Simulation summary

crystal  theory  peak figure of merit with holes at 600 K for the lattice scaled from 300 K
cubic antiperovskite Ca3SbN  derived from AMSET without the carriers' screening of phonons (r²SCAN's bands fitted to HSE06's, with spin-orbit coupling), and from the phonons' Boltzmann equation (r²SCAN)  0.098